Computed values

| Formula | Symmetry | Method | Nearest neighbours (Sb–S) [Å] | Nearest neighbours (Sc–S) [Å] |
|---|---|---|---|---|
| ScSbS3 | P21/m | r2SCAN+rVV10 | 2.50 | 2.57 |